According to r²SCAN with HSE06's shift, non-crystalline Ge$_{12}$Sb$_{11}$Se$_{27}$Te$_{50}$ (remark: a learned potential made the glass; this method failed a lab check: Tauc gap, between like materials) has a calculated Tauc gap of 0.834 eV.

According to hybrid DFT (HSE06), GeO$_{2}$ (No. 10) has a calculated least direct gap of 4.14 eV, a density of 5.95 g/cm³ and an energy above competing phases of 48 meV/atom. In experiments on GeO2 (rutile, P42/mnm), the band gap is 4.68 eV and the density is 6.2777 g/cm³ (298 K, X-ray density).